DFT results

At the r2SCAN level, tetragonal Nb3Ti4 (No. 139) shows a partial DOS of Ti 3d states at EF per eV and Ti atom of 1.07 and a partial DOS of Nb 4d states at EF per eV and Nb atom of 0.91.
According to r2SCAN, tetragonal Pt14PdTi (No. 123) has a partial DOS of Ti 3d states at EF per eV and Ti atom of 0.39, a partial DOS of Pd 4d states at EF per eV and Pd atom of 1.19 and a partial DOS of Pt 5d states at EF per eV and Pt atom of 1.30.
At the r2SCAN level, hexagonal RuV3Hf2 (No. 194) shows a partial DOS of Hf 5d states at EF per eV and Hf atom of 0.34, a partial DOS of V 3d states at EF per eV and V atom of 0.77 and a partial DOS of Ru 4d states at EF per eV and Ru atom of 0.14.
At the r2SCAN level, Na2Ni2USe4 (P-1) shows a partial DOS of Ni 3d states at EF per eV and Ni atom of 0.58, a partial DOS of U 6d states at EF per eV and U atom of 0.13, a partial DOS of U 5f states at EF per eV and U atom of 0.81 and a partial DOS of Se 4p states at EF per eV and Se atom of 0.055.
At the r2SCAN level, Zr4FeIr (I422) shows a partial DOS of Zr 4d states at EF per eV and Zr atom of 0.75, a partial DOS of Fe 3d states at EF per eV and Fe atom of 0.68 and a partial DOS of Ir 5d states at EF per eV and Ir atom of 0.24.
At the r2SCAN level, orthorhombic SnPt4La6 (No. 63) shows a partial DOS of La 5d states at EF per eV and La atom of 0.65, a partial DOS of La 4f states at EF per eV and La atom of 0.081, a partial DOS of Pt 5d states at EF per eV and Pt atom of 0.061, a partial DOS of Sn 5s states at EF per eV and Sn atom of 0.021 and a partial DOS of Sn 5p states at EF per eV and Sn atom of 0.34.
According to r2SCAN, LaCu2Al2 (I4/mmm) has a partial DOS of La 5d states at EF per eV and La atom of 1.05, a partial DOS of La 4f states at EF per eV and La atom of 0.079, a partial DOS of Cu 3d states at EF per eV and Cu atom of 0.11 and a partial DOS of Al 3p states at EF per eV and Al atom of 0.56.
At the r2SCAN level, HfTi2Sn (Cmcm) shows a partial DOS of Hf 5d states at EF per eV and Hf atom of 0.53, a partial DOS of Ti 3d states at EF per eV and Ti atom of 0.66, a partial DOS of Sn 5s states at EF per eV and Sn atom of 0.004 and a partial DOS of Sn 5p states at EF per eV and Sn atom of 0.099.